Computed values

- Hf2Ta3VC6 [P-3m1, No. 164]: PBEsol+DMFT electronic heat capacity coefficient γ 9.79 mJ/(mol K²)